Computed values

DFT-r2SCAN gives Cu2NiS4 (Imma) a L* value of 77, a CIELAB a* of -1, a b* value of 4 and a chroma in the CIE L*a*b* colour space of 4.
DFT-r2SCAN predicts that La4As3O4 (Amm2) has a L* value of 56, a CIELAB a* of 6, a b* value of -4 and a chroma in the CIE L*a*b* colour space of 7.
DFT-r2SCAN predicts that LaOsGe3 (I4mm) has a L* value of 78, a CIELAB a* of 1, a b* value of 4 and a chroma in the CIE L*a*b* colour space of 4.
DFT-r2SCAN gives SrTiTaIr2 (I-4m2) a L* value of 71, a CIELAB a* of 2, a b* value of -1 and a chroma in the CIE L*a*b* colour space of 2.
r2SCAN+U predicts that PuCm2O6 (P-3m1) has a L* value of 53, a CIELAB a* of 1, a b* value of 7 and a chroma in the CIE L*a*b* colour space of 8.
DFT-r2SCAN predicts that Sc4RhAl (F-43m) has a L* value of 80, a CIELAB a* of -3, a b* value of 5 and a chroma in the CIE L*a*b* colour space of 6.
DFT-r2SCAN predicts that YPdPtAl (P-3m1) has a L* value of 75, a CIELAB a* of 9, a b* value of 11 and a chroma in the CIE L*a*b* colour space of 14.
DFT-r2SCAN gives CaLa3Au2 (Pmc21) a L* value of 82, a CIELAB a* of -1, a b* value of 7 and a chroma in the CIE L*a*b* colour space of 7.
DFT-r2SCAN predicts that Ca4Cd3In (I4/mmm) has a L* value of 77, a CIELAB a* of -4, a b* value of -6 and a chroma in the CIE L*a*b* colour space of 8.
DFT-r2SCAN gives NiRhCu2 (P4mm) a L* value of 87, a CIELAB a* of -1, a b* value of 5 and a chroma in the CIE L*a*b* colour space of 5.
DFT-r2SCAN predicts that YZr2Rh2 (I4/mmm) has a L* value of 76, a CIELAB a* of 2, a b* value of 5 and a chroma in the CIE L*a*b* colour space of 6.
DFT-r2SCAN predicts that Hf3Pt12Al (P4/mmm) has a L* value of 80, a CIELAB a* of 4, a b* value of -1 and a chroma in the CIE L*a*b* colour space of 4.
DFT-r2SCAN predicts that YPt4In6 (I-42m) has a L* value of 79, a CIELAB a* of -5, a b* value of -3 and a chroma in the CIE L*a*b* colour space of 6.
DFT-r2SCAN predicts that Hf5P6 (C2/m) has a L* value of 67, a CIELAB a* of 3, a b* value of -2 and a chroma in the CIE L*a*b* colour space of 3.
DFT-r2SCAN predicts that Ba2Rh3Ge (R-3m) has a L* value of 78, a CIELAB a* of 1, a b* value of 7 and a chroma in the CIE L*a*b* colour space of 7.
DFT-r2SCAN predicts that CaPd4In2Al (R-3m) has a L* value of 81, a CIELAB a* of -1, a b* value of 23 and a chroma in the CIE L*a*b* colour space of 23.